Computed values

SevenNet-0 (machine-learned potential) predicts that LiGaF4 in R-3m has a conventional cell volume (hexagonal axes) of 184.2 Å³, a number of formula units Z of 3 and a volume per atom of 10.23 Å³.
DFT-LDA predicts that TlCuSe in P4/nmm has a cell volume V of 124.2 Å³ and a number of atoms in the cell of 6.
HSEsol predicts that WC-type niobium(III) nitride in No. 187 has a volume of the conventional unit cell (2 atoms) of 20.99 Å³.
r²SCAN+U+rVV10 predicts that Cr₂TaO₆ in No. 60 has a unit-cell volume of 367.2 Å³, a number of formula units Z of 4 and a volume per atom of 10.20 Å³.